Simulation summary

## GaBrCl₂ in P1, using the InBrCl₂ cell parameters
HSE06+D3 results
lowest Γ-point phonon frequency excluding acoustic modes (imaginary reported as negative): 52.97 cm^-1

## Ti₂Al₇ in Fmmm
EAM (force field) results
lowest Γ-point phonon frequency excluding acoustic modes (imaginary reported as negative): 97.41 cm^-1

## AuAg₃ in I4/mmm, biaxially strained by -3% in the (001) plane
EAM (force field) results
lowest Γ-point phonon frequency excluding acoustic modes (imaginary reported as negative): 95.12 cm^-1

## NbIrSi2 in Pmc21
GGA-PBEsol results
lowest Γ-point phonon frequency excluding acoustic modes (imaginary reported as negative): 86.49 cm^-1
electron-phonon mass enhancement parameter λ: 0.369
electronic MFP λe (T = 300 K): 4.035 nm

## SrSiO₃ in Pm3̄m, uniaxial strain ∥ [110]: -1.6%
GGA-PBEsol results
lowest Γ-point phonon frequency excluding acoustic modes (imaginary reported as negative): 243.6 cm^-1
κl,avg (300 K): 17.59 W/(m K)
Tr(κL)/3 at 300 K with zero isotopic mass variance: 17.70 W/(m K)

## CuBC4N4 in P-43m, -1.2% biaxial strain in the (111) plane
r2SCAN+D3(BJ) results
lowest Γ-point phonon frequency excluding acoustic modes (imaginary reported as negative): 68.80 cm^-1
orientationally averaged electronic relative permittivity εr,∞: 3.156
long-wavelength index of refraction (isotropic average): 1.776
extraordinary minus ordinary refractive index: 0.021

## Mg₂CdZnO₄ in R3̄m
GGA-PBEsol results
lowest Γ-point phonon frequency excluding acoustic modes (imaginary reported as negative): 87.88 cm^-1
orientationally averaged electronic relative permittivity εr,∞: 4.412
κl,avg (300 K): 6.972 W/(m K)
κL (⊥ c, 300 K): 8.082 W/(m K)
c-axis κ_lat at 300 K: 4.753 W/(m K)
Tr(κL)/3 at 300 K with zero isotopic mass variance: 7.133 W/(m K)

## TiSTe in P3̄m1
r2SCAN+rVV10 results
lowest Γ-point phonon frequency excluding acoustic modes (imaginary reported as negative): 32.57 cm^-1